Calculated properties

Crystal, Space group, Theory, Bulk modulus K [GPa]
IrV2O6, P321, r2SCAN meta-GGA, 229
Sc4InSnN, Cmcm, r2SCAN meta-GGA, 87
TiVBe4, F-43m, r2SCAN meta-GGA, 137
SrLaGa3, Cmcm, r2SCAN meta-GGA, 48
Ta2O3(SO3)2, P2_1/c, r2SCAN meta-GGA, 73
Ti2MoIn, Fm-3m, r2SCAN meta-GGA, 151
Sc3CoRu2, Cmmm, r2SCAN meta-GGA, 130
LaY2S3, P-3m1, r2SCAN meta-GGA, 93